Simulation summary

r2SCAN+rVV10 gives RbScTe2 (I4/mcm) a net moment of 0.00 μB/formula unit.
r2SCAN+rVV10 gives C24H24FeN6O2S2 (P-1) a net moment of 4.00 μB/formula unit.
PBEsol predicts that Co5Cr (C2/m) (remark: doubtful) has a net moment of 3.95 μB/formula unit.
r2SCAN+rVV10 gives C14H8Mn2MoN12 (P-1) a net moment of 0.00 μB/formula unit.
HSEsol predicts that BaPo (F-43m) has a net moment of 0.00 μB/formula unit.
r2SCAN predicts that Al2O5Si (Imm2) has a net moment of 0.00 μB/formula unit.
revPBE0 predicts that Al2BaMn2O8 (P-3) (remark: another spin order may be lower) has a net moment of 6.00 μB/formula unit.
r2SCAN predicts that BrCl3Cs2Ge (Aem2) has a net moment of 0.00 μB/formula unit.
r2SCAN+rVV10 gives SeSi (P1) a net moment of 0.00 μB/formula unit.
PBEsol predicts that Fe3Ni4Si (I4/mmm) (remark: another spin order may be lower) has a net moment of 8.89 μB/formula unit.
HSE06 predicts that Ca3Mn8O16Sr (Pm) has a net moment of 0.00 μB/formula unit.
r2SCAN+U gives NiO5ZnZr (P2/c) a net moment of 0.00 μB/formula unit.
LDA predicts that spinel CdCr2Se4 has a net moment of 6.00 μB/formula unit.
r2SCAN predicts that Pt5SiSn (P4/mmm) has a net moment of 0.00 μB/formula unit.
r2SCAN predicts that GaO6PSi (P1) has a net moment of 0.00 μB/formula unit.
HSE06 gives trirutile Al2O6Te a net moment of 0.00 μB/formula unit.
r2SCAN+U+rVV10 gives CsI6TiTl2 (P1) a net moment of 1.0 μB/formula unit.
r2SCAN+U predicts that FeGe2LaO7 (P3121) has a net moment of 0.00 μB/formula unit.
r2SCAN+U gives Mo8O10Zn (Cc) a net moment of 4.00 μB/formula unit.
r2SCAN predicts that BaCuF6Sn (C2) (remark: another spin order may be lower) has a net moment of 1.00 μB/formula unit.
PBE gives AlFeNP (P3m1) (remark: not the ground state) a net moment of 3.71 μB/formula unit.
r2SCAN gives Cu2MgSiS4 (I-42m) a net moment of 0.00 μB/formula unit.
r2SCAN gives Ta3W (Immm) a net moment of 0.00 μB/formula unit.
r2SCAN gives Cs2Cr3Se4 (Cm) (remark: the magnetic order is undecided) a net moment of 0.00 μB/formula unit.